Simulation summary

| formula | space group | theory | remark | result |
|---|---|---|---|---|
| Al2O3 | R-3, no. 148 | GGA-PBE | - | conventional cell volume (hexagonal axes) 277.7 Å³; number of formula units Z 6 |
| GaMoO3 | R-3 | HSE | - | conventional cell volume (hexagonal axes) 315.0 Å³; number of atoms in the cell 30 |
| YMnCuAs2 | I-4m2, no. 119 | r²SCAN | not the ground state; doubtful: it relaxed to a cell whose proportions differ from the given one's by over 8% | conventional cell volume (Z = 2) 184.6 Å³; volume per atom 18.46 Å³ |
| La6ZnGeC2 | P4/mmm | SevenNet-l3i5 (machine-learned potential) | - | conventional cell volume (10 atoms) 280.2 Å³ |
| InRhF6 | R-3, no. 148 | r²SCAN+SOC | - | conventional cell volume (hexagonal axes) 313.8 Å³; number of formula units Z 3 |
| MgZnTe2 | P-4m2, no. 115 | r²SCAN+rVV10 | - | conventional cell volume 123.0 Å³; number of formula units Z 1 |
| TlCa2PuBr8 | P2/m | r²SCAN+U | - | conventional cell volume 429.8 Å³; number of formula units Z 1; volume per atom 35.82 Å³ |
| La3YO | Pm-3m | WC | - | conventional cell volume 132.3 Å³; number of atoms in the cell 5; volume per atom 26.45 Å³ |